Computed values

rhombohedral Ba2Zr7O16 (R-3, No. 148), O_i center, under the most favorable growth conditions for the defect / r2SCAN with HSE06 band edges (remark: further charges may be stable) / defect formation energy at the valence band maximum (q = +2): 0.30 eV / defect formation energy at the valence band maximum (q = +1): 1.48 eV / defect formation energy at the valence band maximum (q = 0): 2.46 eV / defect formation energy at the valence band maximum (q = -1): 4.56 eV / defect formation energy at the valence band maximum (q = -2): 6.86 eV
tetragonal PbTeO3 (P41, No. 76), Tl_Pb center, under the most favorable growth conditions for the defect / r2SCAN with HSE06 band edges / defect formation energy at the valence band maximum (q = +1): -0.31 eV / defect formation energy at the valence band maximum (q = 0): 1.18 eV / defect formation energy at the valence band maximum (q = -1): 2.35 eV
tetragonal Sr2HfO4 (I41/acd, No. 142), V_O center, 16d site (0, 0.25, 0.29), growth conditions most favorable to the defect / r2SCAN with HSE06 band edges (remark: further charges may be stable; The perfect crystal gains by a distortion that a defect or a carrier set off in another calculation, so it is probably unstable at 0 K, and these numbers are for the undistorted form) / defect formation energy at the valence band maximum (q = +2): -6.84 eV / defect formation energy at the valence band maximum (q = +1): -3.60 eV / defect formation energy at the valence band maximum (q = 0): 0.58 eV
monoclinic Sr3Al2P4 (C2/c, No. 15), Li_Sr center, 4e site, x = 0, y = 0.1, z = 0.25, in the growth limit that most favours the defect / r2SCAN with HSE06 band edges / defect formation energy at the valence band maximum (q = +1): 0.72 eV / defect formation energy at the valence band maximum (q = -1): 1.56 eV
monoclinic Li2HPO3·H2O (P21/c, No. 14), Cl_O center, 4e (0.26, 0.14, 0.25), μi from equilibrium with the host's decomposition phases / r2SCAN+rVV10 with HSE06 band edges / defect formation energy at the valence band maximum (q = +1): -2.94 eV / defect formation energy at the valence band maximum (q = -1): 4.55 eV
monoclinic Au2(Se2O5)(SeO3)2 (C2/c, No. 15), Cu_i center, reservoirs: phases into which the host would decompose / r2SCAN with HSE06 band edges (remark: further charges may be stable) / defect formation energy at the valence band maximum (q = 0): 2.14 eV
Bi2GeO5 (Cmc21), Dy on Bi's site, in the growth that favours it most / r2SCAN with HSE06 band edges (remark: further charges may be stable) / defect formation energy at the valence band maximum (q = +2): -0.56 eV / defect formation energy at the valence band maximum (q = 0): 0.40 eV
chalcopyrite MgSiAs2 (I-42d, No. 122), V_Si center, under the most favorable growth conditions for the defect / r2SCAN with HSE06 band edges (remark: further charges may be stable) / defect formation energy at the valence band maximum (q = +2): 1.37 eV / defect formation energy at the valence band maximum (q = +1): 1.81 eV / defect formation energy at the valence band maximum (q = 0): 2.40 eV / defect formation energy at the valence band maximum (q = -1): 4.00 eV / defect formation energy at the valence band maximum (q = -2): 5.45 eV / defect formation energy at the valence band maximum (q = -3): 6.94 eV
zinc blende ZnSe (F-43m, No. 216), W_Zn center, under the most favorable growth conditions for the defect / r2SCAN with HSE06 band edges / defect formation energy at the valence band maximum (q = +4): 1.65 eV / defect formation energy at the valence band maximum (q = +3): 1.21 eV / defect formation energy at the valence band maximum (q = +2): 1.02 eV / defect formation energy at the valence band maximum (q = +1): 2.27 eV / defect formation energy at the valence band maximum (q = 0): 4.25 eV / defect formation energy at the valence band maximum (q = -1): 7.19 eV
monoclinic Ga2TeS2 (Cc, No. 9), Te_Ga center, lattice site 4a (0 0.07 0), growth environment most favourable for its incorporation / r2SCAN+rVV10 with HSE06 band edges / defect formation energy at the valence band maximum (q = -3): 8.08 eV
La4Si2O7Se3 (I41/amd), P on Si's site, in the growth that favours it most / r2SCAN with HSE06 band edges / defect formation energy at the valence band maximum (q = +1): -0.68 eV / defect formation energy at the valence band maximum (q = -1): 4.41 eV
MgZnO2 (Pmc21), Cl on O's site, site 2a at 0 0.16 0.62, in the growth that favours it most / r2SCAN with HSE06 band edges (remark: further charges may be stable) / defect formation energy at the valence band maximum (q = +1): -1.94 eV / defect formation energy at the valence band maximum (q = 0): 1.83 eV